DFT results

Q: What does r2SCAN with HSE06 band edges give for the Ti self-interstitial (Ti$_{\mathrm{i}}$) in orthorhombic CaTi$_{2}$O$_{5}$ (calcium titanium oxide) (Pbam) (remark: further charges may be stable)?
A: The (4+/3+) transition level above the valence band is 2.82 eV, the (4+/3+) transition level below the conduction band is 1.48 eV, the (3+/2+) triple donor level above the valence band is 3.22 eV and the (3+/2+) triple donor level below the conduction band is 1.07 eV.

Q: What does DFT-HSE06 give for Nb incorporated on the Zr sublattice (Nb$_{\mathrm{Zr}}$) in orthorhombic Lu$_{2}$ZrO$_{5}$ (lutetium zirconium oxide) (Cmcm)?
A: The (+/0) donor level above the valence band is 3.96 eV, the (+/0) donor level below the conduction band is 1.83 eV, the (0/−) acceptor level above the valence band is 4.90 eV and the (0/−) acceptor level below the conduction band is 0.90 eV.

Q: What does DFT-HSE06 give for Co on Ti's site in Sr6TiO8 (Fm-3m) (remark: further charges may be stable)?
A: The (+/0) donor level above the valence band is 0.71 eV, the (+/0) donor level below the conduction band is 4.04 eV, the (0/−) acceptor level above the valence band is 1.31 eV, the (0/−) acceptor level below the conduction band is 3.44 eV, the (−/2−) double acceptor level above the valence band is 2.46 eV and the (−/2−) double acceptor level below the conduction band is 2.28 eV.

Task: estimate the DFT-r2SCAN result for an Al–Pt defect pair (Al$_{\mathrm{Si}}$–Pt$_{\mathrm{Si}}$) in Si.
Answer: (+/0) donor level above the valence band 0.21 eV and (0/−) acceptor level above the valence band 0.52 eV

Task: estimate the DFT-HSE06 result for Ge on B's site in PrBO3 (Pnma) (remark: 4f levels left out).
Answer: (+/−) transition level above the valence band 3.53 eV and (+/−) transition level below the conduction band 2.81 eV

Q: What does r2SCAN with HSE06 band edges give for interstitial O in Y2Mo3O12 (P-421m)?
A: The (2+/+) double donor level above the valence band is 0.94 eV, the (2+/+) double donor level below the conduction band is 4.08 eV, the (+/0) donor level above the valence band is 1.09 eV, the (+/0) donor level below the conduction band is 3.94 eV, the (0/−) acceptor level above the valence band is 3.00 eV and the (0/−) acceptor level below the conduction band is 2.03 eV.

Q: What does r2SCAN with HSE06 band edges give for C incorporated on the P sublattice (C$_{\mathrm{P}}$) in monoclinic Sn$_{2}$Be$_{2}$As$_{3}$P (C2)?
A: The (0/−) acceptor level above the valence band is 0.03 eV and the (0/−) acceptor level below the conduction band is 1.33 eV.

Task: estimate the DFT-r2SCAN result for a Ca–vacancy defect pair (Ca$_{\mathrm{Al}}$–V$_{\mathrm{Al}}$) in corundum (Al$_{2}$O$_{3}$) (remark: Ca_Al–v_Al(+1) can rearrange into a lower defect; a lower state of Ca_Al–v_Al(+1) may be missing; Ca_Al–v_Al(0) can rearrange into a lower defect; Ca_Al–v_Al can rearrange into a lower defect).
Answer: (+/0) donor level above the valence band 0.57 eV

Task: estimate the DFT-HSE06 result for Li on Ca's site in CaCuAs (P63/mmc).
Answer: (0/−) acceptor level above the valence band 0.00 eV and (0/−) acceptor level below the conduction band 0.52 eV

Task: estimate the DFT-HSE06 result for a missing Sb atom (V$_{\mathrm{Sb}}$) in rhombohedral SnSb$_{2}$Te$_{4}$ (R$\bar{3}$m).
Answer: (0/−) acceptor level above the valence band 0.00 eV, (0/−) acceptor level below the conduction band 0.46 eV, (−/2−) double acceptor level above the valence band 0.00 eV, (−/2−) double acceptor level below the conduction band 0.46 eV, (2−/3−) triple acceptor level above the valence band 0.00 eV and (2−/3−) triple acceptor level below the conduction band 0.46 eV

Q: What does DFT-r2SCAN give for an In–Ti defect pair (In$_{\mathrm{Hf}}$–Ti$_{\mathrm{Hf}}$) in monoclinic HfO$_{2}$?
A: The (−/2−) double acceptor level above the valence band is 3.63 eV and the (2−/3−) triple acceptor level above the valence band is 4.63 eV.

Q: What does DD-RSH-CAM give for interstitial Sc in ZnSc2O4 (Fd-3m) (remark: further charges may be stable)?
A: The (3+/2+) triple donor level above the valence band is 5.72 eV and the (3+/2+) triple donor level below the conduction band is 0.69 eV.

Q: What does DD-RSH-CAM give for H at an interstitial site (H$_{\mathrm{i}}$) in orthorhombic Ba$_{2}$VN$_{3}$ (barium vanadium nitride) (Cmce)?
A: The (+/0) donor level above the valence band is 1.91 eV.

Task: estimate the DFT-HSE06 result for a missing Sb atom (V$_{\mathrm{Sb}}$) in hexagonal Rb$_{3}$Sb (remark: further charges may be stable).
Answer: (2+/+) double donor level above the valence band 0.12 eV, (2+/+) double donor level below the conduction band 0.53 eV, (+/0) donor level above the valence band 0.63 eV and (+/0) donor level below the conduction band 0.02 eV

Q: What does r2SCAN+rVV10 with HSE06 band edges give for Y incorporated on the Th sublattice (Y$_{\mathrm{Th}}$) in orthorhombic TlCuThSe$_{3}$ (thallium copper thorium selenide) (Cmcm)?
A: The (0/−) acceptor level above the valence band is 0.03 eV and the (0/−) acceptor level below the conduction band is 2.23 eV.

Task: estimate the r2SCAN with HSE06 band edges result for a missing N atom (V$_{\mathrm{N}}$) in β-Si$_{3}$N$_{4}$ (P6$_{3}$/m) (Wyckoff 2c, x = 1/3, y = 2/3, z = 0.25) (remark: further charges may be stable).
Answer: (2−/3−) triple acceptor level above the valence band 5.51 eV and (2−/3−) triple acceptor level below the conduction band 0.25 eV

Q: What does r2SCAN+rVV10 with HSE06 band edges give for a missing Al atom (V$_{\mathrm{Al}}$) in cubic In$_{3}$AlSb$_{4}$ (indium aluminum antimonide) (P$\bar{4}$3m)?
A: The (+/3−) transition level above the valence band is 0.39 eV and the (+/3−) transition level below the conduction band is 0.45 eV.

Q: What does r2SCAN+rVV10 with HSE06 band edges give for Se vacancy in CsSnSe3 (P-1) (site 2i at 0.19 0.62 0.61) (remark: further charges may be stable; From another starting structure this defect rearranged the whole cell, so a lower form exists, its energies are upper limits, and its levels may be wrong)?
A: The (2+/0) transition level above the valence band is 0.69 eV, the (2+/0) transition level below the conduction band is 1.21 eV, the (0/−) acceptor level above the valence band is 1.58 eV, the (0/−) acceptor level below the conduction band is 0.31 eV, the (−/2−) double acceptor level above the valence band is 1.67 eV and the (−/2−) double acceptor level below the conduction band is 0.22 eV.

Task: estimate the r2SCAN with HSE06 band edges result for Bi incorporated on the Ga sublattice (Bi$_{\mathrm{Ga}}$) in GaAs (gallium arsenide) (remark: further charges may be stable).
Answer: (2+/+) double donor level above the valence band 0.22 eV, (2+/+) double donor level below the conduction band 1.13 eV, (+/0) donor level above the valence band 0.74 eV and (+/0) donor level below the conduction band 0.61 eV

Q: What does DD-RSH-CAM give for N on O's site in Sr4Zr3TiO12 (P-1) (site 2i at 0.24 0.73 0.53)?
A: The (3+/2+) triple donor level above the valence band is 2.71 eV and the (3+/2+) triple donor level below the conduction band is 2.83 eV.

Task: estimate the r2SCAN with HSE06 band edges result for C on N's site in ZnGa2GeN4 (I-42m).
Answer: (+/0) donor level above the valence band 0.20 eV, (+/0) donor level below the conduction band 2.80 eV, (0/−) acceptor level above the valence band 1.34 eV and (0/−) acceptor level below the conduction band 1.65 eV

Task: estimate the r2SCAN+rVV10 with HSE06 band edges result for Ni incorporated on the Bi sublattice (Ni$_{\mathrm{Bi}}$) in monoclinic Bi$_{2}$Se$_{3}$ (bismuth selenide) (C2/m) (site multiplicity 4, Wyckoff letter i, coordinates 0.02, 0, 0.29).
Answer: (+/0) donor level above the valence band 0.09 eV, (+/0) donor level below the conduction band 0.76 eV, (0/−) acceptor level above the valence band 0.41 eV and (0/−) acceptor level below the conduction band 0.43 eV

Task: estimate the DFT-HSE06 result for Li incorporated on the Ca sublattice (Li$_{\mathrm{Ca}}$) in powellite (MoCaO$_{4}$).
Answer: (+/−) transition level above the valence band 1.07 eV and (+/−) transition level below the conduction band 3.99 eV

Q: What does DFT-r2SCAN give for a Mo–vacancy defect pair (Mo$_{\mathrm{W}}$–V$_{\mathrm{W}}$) in 2H-WSe$_{2}$ (P6$_{3}$/mmc)?
A: The (0/−) acceptor level above the valence band is 0.28 eV, the (−/2−) double acceptor level above the valence band is 0.71 eV and the (2−/3−) triple acceptor level above the valence band is 1.14 eV.

Task: estimate the DFT-HSE06 result for F vacancy in BaTe2F10 (C2/c) (site 8f at 0.17 0.1 0.46) (remark: further charges may be stable).
Answer: (+/−) transition level above the valence band 4.03 eV and (+/−) transition level below the conduction band 2.53 eV

Q: What does DFT-HSE06 give for Mg on Bi's site in Bi2S6O21 (P-1) (site 2i at 0.34 0.41 0.72) (remark: further charges may be stable)?
A: The (0/−) acceptor level above the valence band is 0.87 eV and the (0/−) acceptor level below the conduction band is 5.15 eV.

Q: What does PBE0 give for a Sr–Ta defect pair (Sr$_{\mathrm{Hf}}$–Ta$_{\mathrm{Hf}}$) in HfZrO$_{4}$ (hafnium zirconium oxide) (Pc) (modeled as an ordered alloy) (remark: the host may rearrange around Sr_Hf–Ta_Hf(+1))?
A: The (+/−) transition level above the valence band is 1.47 eV.

Task: estimate the r2SCAN with HSE06 band edges result for a missing Ti atom (V$_{\mathrm{Ti}}$) in monoclinic Pb$_{5}$Zr$_{4}$TiO$_{15}$ (lead zirconium titanium oxide) (Cm) (remark: further charges may be stable).
Answer: (+/0) donor level above the valence band 0.62 eV, (+/0) donor level below the conduction band 3.38 eV, (0/4−) transition level above the valence band 1.00 eV and (0/4−) transition level below the conduction band 2.99 eV

Q: What does r2SCAN+rVV10 with HSE06 band edges give for Sn incorporated on the Te sublattice (Sn$_{\mathrm{Te}}$) in monoclinic TeO$_{2}$ (C2/c) (remark: further charges may be stable)?
A: The (0/−) acceptor level above the valence band is 1.81 eV, the (0/−) acceptor level below the conduction band is 1.96 eV, the (−/2−) double acceptor level above the valence band is 2.35 eV and the (−/2−) double acceptor level below the conduction band is 1.42 eV.

Q: What does r2SCAN with HSE06 band edges give for the Bi self-interstitial (Bi$_{\mathrm{i}}$) in trigonal BaBi$_{2}$O$_{6}$ (barium bismuth oxide) (P$\bar{3}$1m) (remark: further charges may be stable)?
A: The (3+/+) transition level above the valence band is 2.18 eV and the (3+/+) transition level below the conduction band is 0.64 eV.

Q: What does DFT-HSE06 give for a missing Al atom (V$_{\mathrm{Al}}$) in tetragonal Ag$_{3}$InAl$_{2}$Se$_{6}$ (silver indium aluminum selenide) (I$\bar{4}$) (2d site at (0, 0.5, 0.75))?
A: The (3+/2+) triple donor level above the valence band is 0.00 eV and the (3+/2+) triple donor level below the conduction band is 1.81 eV.

Q: What does r2SCAN with HSE06 band edges give for antisite Al on the N sublattice (Al$_{\mathrm{N}}$) in cubic AlN (aluminum nitride) (Fm$\bar{3}$m) (remark: further charges may be stable)?
A: The (−/2−) double acceptor level above the valence band is 4.10 eV and the (−/2−) double acceptor level below the conduction band is 1.96 eV.